Calculated properties

Compound, Space group, Theory, Width of the photon-energy range with hyperbolic dispersion [eV], Average interband dielectric loss factor ε″ over the 800–2500 nm band
Ge1 In1 Rh2, "Pmmn, #59", r²SCAN, 0.00, 30